1. BiVO4 (Pbcn), V on Bi's site: DD-RSH-CAM charge-state transition level (2+/1+) referenced to the VBM 0.58 eV, charge-state transition level (2+/1+) under the CBM 3.93 eV, charge-state transition level (1+/0) referenced to the VBM 1.92 eV, charge-state transition level (1+/0) under the CBM 2.58 eV, charge-state transition level (0/1-) referenced to the VBM 3.62 eV, charge-state transition level (0/1-) under the CBM 0.89 eV
2. tetragonal BaTiO$_{3}$, iron-on-barium substitution: r2SCAN with HSE06 band edges (remark: By its imaginary polar vibration the perfect crystal would distort at 0 K, and these numbers are for the undistorted form) charge-state transition level (2+/1+) referenced to the VBM 1.05 eV, charge-state transition level (2+/1+) under the CBM 2.26 eV, charge-state transition level (1+/0) referenced to the VBM 2.20 eV, charge-state transition level (1+/0) under the CBM 1.11 eV
3. monoclinic Ti$_{2}$Ir$_{2}$BiAs (Pm), titanium vacancy defect, 1b (0.61, 0.5, 0.88): r2SCAN with HSE06 band edges (remark: further charges may be stable) charge-state transition level (1+/0) referenced to the VBM 0.28 eV, charge-state transition level (1+/0) under the CBM 0.96 eV, charge-state transition level (0/1-) referenced to the VBM 0.30 eV, charge-state transition level (0/1-) under the CBM 0.94 eV, charge-state transition level (3-/4-) referenced to the VBM 0.56 eV, charge-state transition level (3-/4-) under the CBM 0.68 eV
4. wurtzite AlN (P63mc), Zn on Al's site next to Zr on Al's site: HSE06 (remark: at or just beyond a band edge in HSE06) charge-state transition level (1-/2-) referenced to the VBM 5.90 eV, charge-state transition level (1-/2-) under the CBM -0.30 eV
5. monoclinic Sr$_{2}$GaGeN (P2$_{1}$/m), lanthanum-on-strontium substitution, crystallographic site 2e, x/a = 0.2, y/b = 0.25, z/c = 0.97: HSE06 charge-state transition level (1+/0) referenced to the VBM 0.47 eV, charge-state transition level (1+/0) under the CBM 0.02 eV
6. monoclinic HfO2 (P21/c), S on O's site next to interstitial N: PBE0 (remark: S_O–N_i(+8) may not be converged; S_O–N_i(+6) may not be converged; S_O–N_i can rearrange into a lower defect; a level of S_O–N_i may be missing) charge-state transition level (8+/6+) referenced to the VBM 0.95 eV
7. 4H-SiC, chlorine-on-carbon substitution neighboring the carbon self-interstitial: r²SCAN (remark: Cl_C–C_i(0) has rearranged away from the named sites; Cl_C–C_i(-1) has rearranged away from the named sites) charge-state transition level (0/1-) referenced to the VBM 2.48 eV
8. Sr2AlGeP (P21/m), P vacancy: DD-RSH-CAM (remark: further charges may be stable) charge-state transition level (1+/0) referenced to the VBM 0.65 eV, charge-state transition level (1+/0) under the CBM 0.02 eV
9. orthorhombic NaTa$_{3}$O$_{8}$ (Ibam), carbon-on-oxygen substitution, Wyck. 16k, x/a = 0.19, y/b = 0.36, z/c = 0.3: r2SCAN with HSE06 band edges (remark: further charges may be stable) charge-state transition level (4+/2+) referenced to the VBM 2.79 eV, charge-state transition level (4+/2+) under the CBM 1.44 eV, charge-state transition level (2+/0) referenced to the VBM 2.95 eV, charge-state transition level (2+/0) under the CBM 1.29 eV, charge-state transition level (0/2-) referenced to the VBM 3.14 eV, charge-state transition level (0/2-) under the CBM 1.09 eV
10. monoclinic CsSi(P$_{2}$O$_{7}$)F (P2$_{1}$), chlorine-on-oxygen substitution, position 2a, x/a = 0.3, y/b = 0.39, z/c = 0.41: r2SCAN with HSE06 band edges (remark: further charges may be stable) charge-state transition level (1+/1-) referenced to the VBM 4.03 eV, charge-state transition level (1+/1-) under the CBM 3.24 eV
11. monoclinic CuCdGaS$_{3}$ (Cm), indium-on-cadmium substitution: HSE06 charge-state transition level (1+/0) referenced to the VBM 1.39 eV, charge-state transition level (1+/0) under the CBM 0.02 eV
12. chalcopyrite InGaAs$_{2}$, arsenic self-interstitial: r2SCAN+rVV10 with HSE06 band edges (remark: further charges may be stable) charge-state transition level (1+/1-) referenced to the VBM 0.77 eV, charge-state transition level (1+/1-) under the CBM 0.09 eV